DFT results

Q: What does r²SCAN give for RuCdLi₂F₈ (Cmmm)?
A: The energy above hull is 51 meV/atom, the cohesive energy is 3.96 eV/atom and the density is 4.33 g/cm³.

Task: estimate the r²SCAN result for Y5SiS5 (C2/m).
Answer: resistivity times mean free path along worst axis 48.1 ×10⁻¹⁶ Ω m²

Task: estimate the HSE06 result for UCuF₆ (P1̄).
Answer: sizes of the largest moments within atomic spheres (U) 1.61 μB and sizes of the largest moments within atomic spheres (Cu) 0.83 μB

Task: estimate the PBE0 result for tetragonal AuCsCl₃ perovskite (I4/mmm).
Answer: calculated least direct gap 2.58 eV

Q: What does r²SCAN give for Cu₃Rh (Pmmm)?
A: The density is 10.03 g/cm³, the mean distance to the nearest neighbour is 2.545 Å, the lattice constant a is 2.572 Å, the lattice constant b is 3.605 Å, the lattice constant c is 5.243 Å and the mean distance from the Rh site to its 12 nearest neighbours is 2.597 Å.

Q: What does HSE06 give for a hafnium–oxygen divacancy in hafnium zirconate (Pc) (ordered arrangement of the alloy atoms)?
A: The transition level above valence band (-2/-3) is 5.00 eV and the transition level below conduction band (-2/-3) is 0.59 eV.

Task: estimate the HSE06 result for WAlO₄F (C2/c).
Answer: calculated band gap 5.93 eV

Task: estimate the r2SCAN+SOC result for an indium-on-silicon substitution in CuRh₂Si (P4/mmm) (1 out of 8) (remark: doubtful: it includes the strain energy of another functional's geometry).
Answer: substitution energy 1.98 eV

Task: estimate the rSCAN result for SnLaZn (P4/nmm).
Answer: density of states within about 0.2 eV of the Fermi level 0.524 states/eV per atom

Task: estimate the r2SCAN+rVV10 result for Np₃TlCs₃Se₈ (R3̄m).
Answer: volume 34.9 Å³/atom

Q: What does HSE06+SOC give for electrons in Ga3AsSe3 (Cm)?
A: The Seebeck coefficient at 900 K (doping 1e+18 per cm³) is -436 μV/K, the Seebeck coefficient at 900 K (doping 1e+19 per cm³) is -255 μV/K and the Seebeck coefficient at 900 K (doping 1e+20 per cm³) is -151 μV/K.

Task: estimate the LDA result for ZrCu₂P₂ (P3̄m1) (+4.5% strain along the [0001] axis, no transverse cell relaxation).
Answer: lowest optical phonon at the zone centre (negative if imaginary) 105.8 cm⁻¹

Task: estimate the rVV10 result for an atomically thin sheet of vanadyl trifluoride (P2₁/c) (2 ML).
Answer: cleavage energy 0.25 J/m2

Q: What does PBEsol+DMFT give for PdCoHf₄ (P4/mmm)?
A: The largest lasting moment of a d shell in the paramagnet is 0.493 μB, the largest instantaneous moment of a d shell is 1.491 μB and the mass enhancement of the quasiparticles is 1.314.

Task: estimate the r²SCAN result for the Ga₂Rh₃Sc (101̄0) surface (P3̄m1) (outermost layer RhGa, subsurface ScRh).
Answer: tensile surface stress averaged over directions 1.6 N/m

Task: estimate the HSE06+SOC result for mobile holes (h⁺) in CuK₅Sb₂ (R3̄m).
Answer: Seebeck coefficient at 600 K (doping 1e+18 per cm³) 644 μV/K, Seebeck coefficient at 600 K (doping 1e+19 per cm³) 448 μV/K, Seebeck coefficient at 600 K (doping 1e+20 per cm³) 262 μV/K and Seebeck coefficient at 600 K (doping 1e+21 per cm³) 127 μV/K